Q: What does r2SCAN meta-GGA give for monoclinic indium tantalate?
A: The lattice contribution to the thermal conductivity at 300 K (directional average, single isotope per element, r2SCAN + BTE) is 12.75 W m-1 K-1 and the Γ_4ph/Γ_total of heat-carrying phonons at 300 K (r2SCAN, BTE) is 4 %.